Compound & Symmetry & Method & Result \\
\hline
ZnGaAlS₄ & #82 & PBEsol & unit cell volume (14 atoms) 285.2 Å³ \\
BeGeAs₂ & #122 & r²SCAN & cell volume 317.3 Å³; number of atoms in the cell 16; volume per atom 19.83 Å³ \\
Sc₂In₃GaN₆ & #99 & PET-OMAD-S (machine-learned potential) & conventional cell volume (12 atoms) 140.3 Å³ \\
LiNbS₂ & #187 & PBEsol & volume of the conventional unit cell 250.3 Å³; number of formula units Z 4; volume per atom 15.65 Å³ \\
CoNiCuSn₂ & #156 & r2SCAN-L & volume of the unit cell 79.15 Å³; number of atoms in the cell 5 \\
Ta₃Os & #223 & r²SCAN & cell volume V (Z = 2) 135.8 Å³ \\
LaCoSn₆ & #123 & r2SCAN+rVV10 & volume of the unit cell 207.0 Å³; number of atoms in the cell 8; volume per atom 25.88 Å³ \\
CsGaTi2O6 & Immm & r2SCAN+rVV10 & unit cell volume 573.6 Å³; number of atoms in the cell 40; volume per atom 14.34 Å³ \\
Mg₄SSe₃ & #8 & r²SCAN & volume of the unit cell 405.5 Å³; number of formula units Z 2; volume per atom 25.34 Å³ \\
AgCrO₂ & #63 & r²SCAN & cell volume V 190.3 Å³; number of atoms in the cell 16 \\
MgMoO₄ & #141 & MACE-MPA-0 (machine-learned potential) & unit-cell volume 314.2 Å³; number of atoms in the cell 24; volume per atom 13.09 Å³ \\
Y₄HfAu₅ & #123 & PBEsol & conventional cell volume (Z = 1) 215.9 Å³; volume per atom 21.59 Å³ \\